First-principles data

1. ScGa2AlN4 (space group I-4): DFT (r2SCAN) lowest zone-centre optic mode frequency (negative when imaginary) 209.7 cm-1, ε∞ (isotropic average) 5.495, polarization-averaged long-wavelength refractive index 2.344, birefringence (ne − no) 0.007